r2SCAN run on MgWO4 in Pbcn, no. 60, T = 300 K finished: a-axis lattice thermal conductivity of a single 100 nm grain = 4.3 W m⁻¹ K⁻¹, lattice thermal conductivity κ_L of an individual 100 nm crystallite along the b axis = 3.9 W m⁻¹ K⁻¹, single-grain lattice thermal conductivity κ_l (c axis, 100 nm grain) = 3.9 W m⁻¹ K⁻¹
r2SCAN run on Si2BAs in I-42d, no. 122, T = 600 K finished: a-axis lattice thermal conductivity of a single 100 nm grain = 15 W m⁻¹ K⁻¹, lattice thermal conductivity κ_L of an individual 100 nm crystallite along the b axis = 15 W m⁻¹ K⁻¹, single-grain lattice thermal conductivity κ_l (c axis, 100 nm grain) = 13 W m⁻¹ K⁻¹
r2SCAN run on Ba2HfZrN4 in P4mm, no. 99, T = 300 K finished: a-axis lattice thermal conductivity of a single 100 nm grain = 4.8 W m⁻¹ K⁻¹, lattice thermal conductivity κ_L of an individual 100 nm crystallite along the b axis = 4.8 W m⁻¹ K⁻¹, single-grain lattice thermal conductivity κ_l (c axis, 100 nm grain) = 2.5 W m⁻¹ K⁻¹
r2SCAN+U run on CaNi2O3(O2) in Pmmn, no. 59, T = 600 K finished: a-axis lattice thermal conductivity of a single 100 nm grain = 4.5 W m⁻¹ K⁻¹, lattice thermal conductivity κ_L of an individual 100 nm crystallite along the b axis = 3.9 W m⁻¹ K⁻¹, single-grain lattice thermal conductivity κ_l (c axis, 100 nm grain) = 1.6 W m⁻¹ K⁻¹
r2SCAN+rVV10 run on SrIn2S4 in Cccm, no. 66, T = 600 K finished: a-axis lattice thermal conductivity of a single 100 nm grain = 1.6 W m⁻¹ K⁻¹, lattice thermal conductivity κ_L of an individual 100 nm crystallite along the b axis = 0.79 W m⁻¹ K⁻¹, single-grain lattice thermal conductivity κ_l (c axis, 100 nm grain) = 0.85 W m⁻¹ K⁻¹
r2SCAN+rVV10 run on Sr2NI in R-3m, no. 166, T = 300 K finished: a-axis lattice thermal conductivity of a single 100 nm grain = 3.0 W m⁻¹ K⁻¹, lattice thermal conductivity κ_L of an individual 100 nm crystallite along the b axis = 3.0 W m⁻¹ K⁻¹, single-grain lattice thermal conductivity κ_l (c axis, 100 nm grain) = 1.9 W m⁻¹ K⁻¹
r2SCAN run on La2PtO4 in Cmce, no. 64, T = 600 K finished: a-axis lattice thermal conductivity of a single 100 nm grain = 1.3 W m⁻¹ K⁻¹, lattice thermal conductivity κ_L of an individual 100 nm crystallite along the b axis = 3.8 W m⁻¹ K⁻¹, single-grain lattice thermal conductivity κ_l (c axis, 100 nm grain) = 4.1 W m⁻¹ K⁻¹
r2SCAN+rVV10 run on CrAsSe3 in Pnma, no. 62, T = 300 K finished: a-axis lattice thermal conductivity of a single 100 nm grain = 1.0 W m⁻¹ K⁻¹, lattice thermal conductivity κ_L of an individual 100 nm crystallite along the b axis = 5.6 W m⁻¹ K⁻¹, single-grain lattice thermal conductivity κ_l (c axis, 100 nm grain) = 0.51 W m⁻¹ K⁻¹
r2SCAN+rVV10 run on HgCd2S3 in Cc, no. 9, T = 300 K finished: a-axis lattice thermal conductivity of a single 100 nm grain = 0.80 W m⁻¹ K⁻¹, lattice thermal conductivity κ_L of an individual 100 nm crystallite along the b axis = 0.65 W m⁻¹ K⁻¹, single-grain lattice thermal conductivity κ_l (c axis, 100 nm grain) = 0.86 W m⁻¹ K⁻¹
r2SCAN+U run on MgFeTi4O10 in Amm2, no. 38, T = 300 K finished: a-axis lattice thermal conductivity of a single 100 nm grain = 4.2 W m⁻¹ K⁻¹, lattice thermal conductivity κ_L of an individual 100 nm crystallite along the b axis = 5.5 W m⁻¹ K⁻¹, single-grain lattice thermal conductivity κ_l (c axis, 100 nm grain) = 4.5 W m⁻¹ K⁻¹
r2SCAN run on PdF3 in P321, at 300 K finished: a-axis lattice thermal conductivity of a single 100 nm grain = 1.5 W m⁻¹ K⁻¹, lattice thermal conductivity κ_L of an individual 100 nm crystallite along the b axis = 1.5 W m⁻¹ K⁻¹, single-grain lattice thermal conductivity κ_l (c axis, 100 nm grain) = 2.4 W m⁻¹ K⁻¹
r2SCAN+U run on Pb8MnSi6O21 in R-3c, no. 167, T = 300 K finished: a-axis lattice thermal conductivity of a single 100 nm grain = 0.58 W m⁻¹ K⁻¹, lattice thermal conductivity κ_L of an individual 100 nm crystallite along the b axis = 0.58 W m⁻¹ K⁻¹, single-grain lattice thermal conductivity κ_l (c axis, 100 nm grain) = 0.90 W m⁻¹ K⁻¹
r2SCAN run on Ba2Ag(BO3)2 in C2/m, at 600 K finished: a-axis lattice thermal conductivity of a single 100 nm grain = 0.86 W m⁻¹ K⁻¹, lattice thermal conductivity κ_L of an individual 100 nm crystallite along the b axis = 1.9 W m⁻¹ K⁻¹, single-grain lattice thermal conductivity κ_l (c axis, 100 nm grain) = 1.3 W m⁻¹ K⁻¹
r2SCAN+U run on La2MgNiO6 in R-3, no. 148, T = 600 K finished: a-axis lattice thermal conductivity of a single 100 nm grain = 1.6 W m⁻¹ K⁻¹, lattice thermal conductivity κ_L of an individual 100 nm crystallite along the b axis = 1.6 W m⁻¹ K⁻¹, single-grain lattice thermal conductivity κ_l (c axis, 100 nm grain) = 1.9 W m⁻¹ K⁻¹
r2SCAN run on InGaIrO6 in P-31c, no. 163, T = 300 K finished: a-axis lattice thermal conductivity of a single 100 nm grain = 6.1 W m⁻¹ K⁻¹, lattice thermal conductivity κ_L of an individual 100 nm crystallite along the b axis = 6.1 W m⁻¹ K⁻¹, single-grain lattice thermal conductivity κ_l (c axis, 100 nm grain) = 5.2 W m⁻¹ K⁻¹
r2SCAN+rVV10 run on Ca2MgSb2 in Cmc21, at 300 K finished: a-axis lattice thermal conductivity of a single 100 nm grain = 1.7 W m⁻¹ K⁻¹, lattice thermal conductivity κ_L of an individual 100 nm crystallite along the b axis = 1.0 W m⁻¹ K⁻¹, single-grain lattice thermal conductivity κ_l (c axis, 100 nm grain) = 1.2 W m⁻¹ K⁻¹